First-principles data

compound	symmetry	method	total spin moment [μB per formula unit]
MoNi4Cu2Bi	I-4m2	DFT (r2SCAN)	0.00
D011 NiAl3	-	DFT (r2SCAN)	0.00
AgCd3Te4	P-43m	DFT-PBE	0.00
BaLu2O4	Pnma	hybrid DFT (HSE06)	0.00